First-principles data

compound  space group  theory  remark  result
LiNbO3-type ZnSnO3  -  DFT (r2SCAN)  -  relative change in cell parameter a (%) for a relative volume change of 1% 0.28; percent change in lattice parameter c per 1% change in volume 0.44
CrSi2-type NbGe2  -  DFT (r2SCAN)  -  relative change in cell parameter a (%) for a relative volume change of 1% 0.38; percent change in lattice parameter c per 1% change in volume 0.25
Li4Ta3NbO12  R3  DFT (r2SCAN)  -  relative change in cell parameter a (%) for a relative volume change of 1% 0.38; percent change in lattice parameter c per 1% change in volume 0.24
Ba3Sc2WO9  P-3m1  DFT (r2SCAN)  -  relative change in cell parameter a (%) for a relative volume change of 1% 0.33; percent change in lattice parameter c per 1% change in volume 0.33
Sr3(BO3)2  R-3c  DFT (r2SCAN)  -  relative change in cell parameter a (%) for a relative volume change of 1% 0.12; percent change in lattice parameter c per 1% change in volume 0.75
Rh3P2  P-4m2  DFT (r2SCAN)  -  relative change in cell parameter a (%) for a relative volume change of 1% 0.44; percent change in lattice parameter c per 1% change in volume 0.12
Sn2MoO6  P42/mnm  r²SCAN+U  -  relative change in cell parameter a (%) for a relative volume change of 1% 0.40; percent change in lattice parameter c per 1% change in volume 0.21
Ba3Mg2Cu2Sb4  P-3m1  r²SCAN+rVV10  -  relative change in cell parameter a (%) for a relative volume change of 1% 0.30; percent change in lattice parameter c per 1% change in volume 0.40
CaZn11  I41/amd  DFT (r2SCAN)  -  relative change in cell parameter a (%) for a relative volume change of 1% 0.34; percent change in lattice parameter c per 1% change in volume 0.32
Ni3B  Pnma  DFT (r2SCAN)  -  relative change in cell parameter a (%) for a relative volume change of 1% 0.33; percent change in lattice parameter b per 1% change in volume 0.34; percent change in lattice parameter c per 1% change in volume 0.33
CaY2S4  Pnma  DFT (r2SCAN)  -  relative change in cell parameter a (%) for a relative volume change of 1% 0.32; percent change in lattice parameter b per 1% change in volume 0.30; percent change in lattice parameter c per 1% change in volume 0.38
Ti3Sn7O20  Cmmm  DFT (r2SCAN)  -  relative change in cell parameter a (%) for a relative volume change of 1% 0.40; percent change in lattice parameter b per 1% change in volume 0.41; percent change in lattice parameter c per 1% change in volume 0.19
BaZr(PO4)2  P-3m1  DFT (r2SCAN)  -  relative change in cell parameter a (%) for a relative volume change of 1% 0.18; percent change in lattice parameter c per 1% change in volume 0.65
PbTi3O7  P21/m  DFT (r2SCAN)  -  relative change in cell parameter a (%) for a relative volume change of 1% 0.40; percent change in lattice parameter b per 1% change in volume 0.16; percent change in lattice parameter c per 1% change in volume 0.44
chalcopyrite ZnGeP2  I-42d  DFT (r2SCAN)  -  relative change in cell parameter a (%) for a relative volume change of 1% 0.34; percent change in lattice parameter c per 1% change in volume 0.32
TiNbN2  P4/mmm  DFT (r2SCAN)  -  relative change in cell parameter a (%) for a relative volume change of 1% 0.34; percent change in lattice parameter c per 1% change in volume 0.33
GaAl3O6  P-1  DFT (r2SCAN)  -  relative change in cell parameter a (%) for a relative volume change of 1% 0.27; percent change in lattice parameter b per 1% change in volume 0.32; percent change in lattice parameter c per 1% change in volume 0.41
Ti4O5  I4/m  r²SCAN+U  In frozen waves, with the same functional and other k-points, the mode nearest to the one at 177 cm⁻¹ lies at 189, so that frequency is doubtful; In frozen waves, with the same functional and other k-points, the mode nearest to the one at 539 cm⁻¹ lies at 515, so that frequency is doubtful  relative change in cell parameter a (%) for a relative volume change of 1% 0.36; percent change in lattice parameter c per 1% change in volume 0.28
Ba7Pt(BO3)6  R-3  DFT (r2SCAN)  -  relative change in cell parameter a (%) for a relative volume change of 1% 0.45; percent change in lattice parameter c per 1% change in volume 0.10
Sr2Si5N8  Pmn21  DFT (r2SCAN)  -  relative change in cell parameter a (%) for a relative volume change of 1% 0.33; percent change in lattice parameter b per 1% change in volume 0.38; percent change in lattice parameter c per 1% change in volume 0.29
Ir6Sn5B2  P-62m  DFT (r2SCAN)  -  relative change in cell parameter a (%) for a relative volume change of 1% 0.37; percent change in lattice parameter c per 1% change in volume 0.26
ScP3O9  Cc  DFT (r2SCAN)  -  relative change in cell parameter a (%) for a relative volume change of 1% 0.31; percent change in lattice parameter b per 1% change in volume 0.24; percent change in lattice parameter c per 1% change in volume 0.30
ScPtP  Pnma  DFT (r2SCAN)  -  relative change in cell parameter a (%) for a relative volume change of 1% 0.69; percent change in lattice parameter b per 1% change in volume 0.15; percent change in lattice parameter c per 1% change in volume 0.16
ScMnSi  P-62m  DFT (r2SCAN)  -  relative change in cell parameter a (%) for a relative volume change of 1% 0.37; percent change in lattice parameter c per 1% change in volume 0.27
ZrIr3B4  P63/m  DFT (r2SCAN)  -  relative change in cell parameter a (%) for a relative volume change of 1% 0.38; percent change in lattice parameter c per 1% change in volume 0.23
Mg3MoO6  R3  DFT (r2SCAN)  -  relative change in cell parameter a (%) for a relative volume change of 1% 0.30; percent change in lattice parameter c per 1% change in volume 0.39
BaMg2(AsO4)2  R-3  DFT (r2SCAN)  -  relative change in cell parameter a (%) for a relative volume change of 1% 0.09; percent change in lattice parameter c per 1% change in volume 0.81
tetragonal PbTiO3  -  DFT (r2SCAN)  -  relative change in cell parameter a (%) for a relative volume change of 1% -0.12; percent change in lattice parameter c per 1% change in volume 1.23
Pr2Zn6Ge3  P-62m  DFT (r2SCAN)  -  relative change in cell parameter a (%) for a relative volume change of 1% 0.31; percent change in lattice parameter c per 1% change in volume 0.37